Calculated properties

[DFT-r2SCAN] rhombohedral Ba-Pd-In compound Ba₃Pd₈In (R3m): ρ × λ (worst axis) = 31.9 ×10⁻¹⁶ Ω m²
[DFT-r2SCAN] tetragonal calcium rhodium copper antimonide Ca₂Rh₄CuSb₃ (P4̄m2): ρ × λ (worst axis) = 21.6 ×10⁻¹⁶ Ω m²
[DFT-r2SCAN] Ag6UF12 (R-3): ρ × λ (worst axis) = 369 ×10⁻¹⁶ Ω m², charge-current spin polarization P_j = -99 %
[r2SCAN+rVV10] Cu2(SeH)Se (C2/m): ρ × λ (worst axis) = 35.3 ×10⁻¹⁶ Ω m²
[DFT-r2SCAN] hexagonal yttrium iron nickel boride Y₂Fe₅Ni₃B₂ (P6mm): ρ × λ (worst axis) = 72.0 ×10⁻¹⁶ Ω m²
[DFT-r2SCAN] monoclinic Ba-Cu-Zn compound BaCuZn₄ (C2/m): ρ × λ (worst axis) = 47.5 ×10⁻¹⁶ Ω m²
[DFT-r2SCAN] tetragonal Pt-Zn-Al compound Pt₉ZnAl₂ (P4/mmm): ρ × λ (worst axis) = 9.95 ×10⁻¹⁶ Ω m²
[DFT-r2SCAN] orthorhombic Rh-Pt-In compound Rh₅Pt₆In (Cmmm): ρ × λ (worst axis) = 8.49 ×10⁻¹⁶ Ω m², charge-current spin polarization P_j = 19 %